crystal; symmetry; theory; result
Ni2Mo2Si3Ge; P4mm, tetragonal; LDA; "unit-cell volume 100.2 Å³; number of formula units Z 1; volume per atom 12.52 Å³"
AgAl2AsSe2; I-4m2; optB88-vdW; "unit-cell volume 298.8 Å³; number of atoms in the cell 12"
ilmenite CdSnO3; R-3; PBE; unit-cell volume (hexagonal axes, Z = 6) 408.4 Å³
TiZnSi; Cmcm, orthorhombic; r²SCAN; unit-cell volume (12 atoms) 178.9 Å³